When Fe<sub>2</sub>LuSi<sub>2</sub> (I4/mmm) is calculated with DFT (r2SCAN), the per-atom electron population of the occupied Lu(5d) states is 2.4, the occupied Lu 5d band center relative to the Fermi level is -3.23 eV, the per-atom electron population of the occupied Lu(4f) states is 14, the occupied Lu 4f band center relative to the Fermi level is -4.69 eV, the per-atom electron population of the occupied Fe(3d) states is 6.8 and the occupied Fe 3d band center relative to the Fermi level is -2.84 eV. We ran DFT (r2SCAN) on LaZn<sub>9</sub>Zr<sub>2</sub> (R-3m) and found that its g(E<sub>F</sub>) is 0.42 per eV per atom. We ran r²SCAN+rVV10 on a Ru(0001) coating on β-silicon nitride-structured Si<sub>3</sub>N<sub>4</sub>(10−10) (remark: this method failed its lab check) and found that its work of separation W<sub>sep</sub> is 2.77 J m⁻², its W<sub>adh</sub> (upper limit 2 × metal surface energy) is 2.77 J m⁻² and its contact angle is 98 degrees. We ran DFT (r2SCAN) on NiPt (Amm2) (-0.5% uniaxial strain along [001]) and found that its net magnetic moment μ is 0.6 Bohr magnetons per atom. In experiments on unstrained NiPt (disordered, Fm-3m), the saturation moment per atom is 0.25 μB (disordered, vibrating sample magnetometer). We ran DFT (r2SCAN) on ScY<sub>5</sub>Zn<sub>6</sub> (Cmmm) and found that its mean net atomic charge of Y from Bader analysis is 1.48 e, its mean net atomic charge of Sc from Bader analysis is 1.44 e and its mean net atomic charge of Zn from Bader analysis is -1.48 e. When Pd<sub>6</sub>Sn<sub>2</sub>Te (P-62m) is calculated with DFT (r2SCAN), the imaginary dielectric function ε<sub>2</sub> (interband only) at 3 eV is 8.8 and the imaginary dielectric function ε<sub>2</sub> (interband only) at 5 eV is 6.3. We ran HSE06+SOC on BiFS<sub>2</sub>Sr (P4/nmm) and found that its Seebeck coefficient along a at zero doping and T = 600 K is -152 μV/K and its Seebeck coefficient along a at zero doping and T = 900 K is -122 μV/K. We ran DFT (r2SCAN) on AuSi<sub>2</sub>Sr (P2<sub>1</sub>/m) and found that its bare Drude plasma energy is 3.52 eV, its smallest eigenvalue of the unscreened plasma frequency tensor is 1.60 eV, its lowest plasmon energy is 13.63 eV, its solar absorptance of an opaque sample is 49 %, its daylight transmission at 10 nm thickness is 27 % and its spectral width of the hyperbolic regime is 0.36 eV. When AlBS<sub>4</sub>Zn (I-4) is calculated with DFT (r2SCAN), the second-order elastic constant C<sub>11</sub> is 105 GPa, the second-order elastic constant C<sub>12</sub> is 36.3 GPa, the second-order elastic constant C<sub>13</sub> is 60.2 GPa, the second-order elastic constant C<sub>33</sub> is 98.0 GPa, the second-order elastic constant C<sub>44</sub> is 55.0 GPa and the second-order elastic constant C<sub>66</sub> is 40.6 GPa. When C<sub>15</sub>H<sub>17</sub>F<sub>2</sub>NO<sub>2</sub> (P2<sub>1</sub>) is calculated with r²SCAN+rVV10, the ⟨V<sub>Bader</sub>⟩(C) is 8.8 Å3, the ⟨V<sub>Bader</sub>⟩(H) is 6.5 Å3, the ⟨V<sub>Bader</sub>⟩(O) is 15.2 Å3, the ⟨V<sub>Bader</sub>⟩(N) is 10.1 Å3 and the ⟨V<sub>Bader</sub>⟩(F) is 15.8 Å3. When As<sub>2</sub>Ca<sub>3</sub>MgN<sub>6</sub> (P1) is calculated with DFT-PBEsol, the K<sub>0</sub> is 113 GPa. We ran DFT (r2SCAN) on cadmium metaarsenate (CdAs<sub>2</sub>O<sub>6</sub>) (P-31m) and found that its ab-plane effective electron mass is 0.28 m0 and its m<sub>e</sub>* along c is 0.33 m0.